Computed values

Task: estimate the PET-OMat-S (machine-learned potential) result for GaRh2V [P4/mmm].
Answer: cell volume 55.49 Å³, number of atoms in the cell 4 and volume per atom 13.87 Å³

Task: estimate the LDA result for orthorhombic GeS [Pnma] (remark: doubtful: it relaxed to a cell whose proportions differ from the given one's by over 8%).
Answer: cell volume 151.7 Å³ and number of atoms in the cell 8